First-principles data

When SrZn2GeSi (I4mm) is calculated with DFT (r2SCAN), the states at the Fermi level is 0.15 per eV per atom. When GdZn12 (I4/mmm) is calculated with DFT (r2SCAN), the states at the Fermi level is 0.18 per eV per atom. We ran DFT (r2SCAN) on TaNbZn (Cmmm) and found that its states at the Fermi level is 0.53 per eV per atom. We ran DFT (r2SCAN) on Ca3Al5 (P6_3/mmc) and found that its states at the Fermi level is 0.31 per eV per atom.